DFT results

[PBEsol+DMFT at 600 K with a fixed double counting, paramagnetic] thorium cobalt silicide ThCo₂Si₂ (space group I4/mmm, no. 139), double counting: fixed, kelvin: 600: calculated paramagnetic-phase band gap from dynamical mean-field theory = 0.0 eV, DMFT mass enhancement = 1.7, DMFT Sommerfeld coefficient Cel/T per formula unit = 31.8 mJ/(mol K²), largest dynamically screened local magnetic moment along a single axis in the paramagnetic phase (DMFT) = 0.39 μB, largest instantaneous local magnetic moment along one axis from DMFT = 1.42 μB